{"formula": "MgCoPd6", "sg": "P4/mmm", "xc": "r2SCAN meta-GGA", "states at the Fermi level [per eV per atom]": 1.02}
{"formula": "orthorhombic AuNiFe", "sg": "Imm2, orthorhombic", "xc": "r2SCAN meta-GGA", "magnetic moment [μB per atom]": 1.30}
{"formula": "monoclinic Ni₃TeO₈", "sg": "P2, monoclinic", "xc": "r²SCAN+U", "bulk over shear modulus": 2.11, "longitudinal sound speed [km/s]": 6.86, "transverse sound speed [km/s]": 3.70, "mean sound speed [km/s]": 4.13, "Debye temperature [K]": 573, "minimum lattice thermal conductivity [W/(m K)]": 1.7}
{"formula": "largely disordered IrLu on a HfO₂ substrate, interfacial oxygen 2 nm⁻²", "xc": "r2SCAN meta-GGA", "remark": "a learned potential made the glass; this method failed its lab check", "effective work function [eV]": 3.664}
{"formula": "olivine-type Mg₂SiS₄", "sg": "Pnma, orthorhombic", "case": "sulfur-site vacancy, Wyckoff position 8d at (0.17, 0.52, 0.25)", "xc": "r²SCAN with HSE06 band edges", "remark": "further charges may be stable", "emission width at 300 K (electron capture at charge +1) [eV]": 0.59}
{"formula": "triclinic Ta₂Bi₄O₁₁", "sg": "P1̄, triclinic", "case": "(010)-oriented surface, BiO termination above O, from the bulk band edges", "xc": "r2SCAN meta-GGA", "surface ionization energy [eV]": 5.72}
{"formula": "monoclinic SrBa₅O₆", "sg": "C2/m, monoclinic", "case": "lanthanum substitutional on strontium, growth conditions most conducive to defect formation", "xc": "r²SCAN with HSE06 band edges", "remark": "Its formation energy is below zero at every Fermi level, so either the crystal takes up this defect in bulk, or a competing phase that would limit it isn't listed", "formation energy with Fermi level in mid gap [eV]": -1.87}
{"formula": "tetragonal WCrBiO₆", "sg": "P4₂nm, tetragonal", "xc": "r²SCAN+U", "hole mass (in the ab plane) [m_e]": 1.7, "hole mass (along c) [m_e]": 9.1}